compound & symmetry & system & theory & formation energy [eV] \\
\hline
TaWMo2 & P4/mmm & neutral Ta vacancy, 32-atom cell, from the pure elements & GGA-PBEsol & 4.9 \\